Computed values

| Crystal | Symmetry | Case | Functional | Remark | Result |
|---|---|---|---|---|---|
| Rb$_{3}$Se$_{2}$S | P$\bar{6}$2m, no. 189 | - | r2SCAN+rVV10 | - | formation energy per atom -1.10 eV/atom |
| Heusler ZnNi$_{2}$Ge | - | neutral vacant germanium site, Ge-rich growth conditions | r²SCAN | ends as Ni on Ge's site beside a vacancy of Ni | defect formation energy 0.23 eV |
| Bi(01$\bar{1}$2) contact to single-layer PbI$_{2}$ | - | - | r2SCAN+rVV10 | - | work of adhesion W$_{adh}$ for rigid separation 0.226 J m⁻²; interlayer spacing at the contact 3.79 Å; contact work function 4.17 eV; sheet-induced vacuum level shift -0.0972 eV |
| Al$_{4}$CdSb$_{4}$Se | R3m, no. 160 | -1.2% axial strain in the [11$\bar{2}$0] direction | PET-MAD-S 1.6+D3(BJ) (machine-learned potential) | - | mean atomic volume 28.7 Å^3/atom |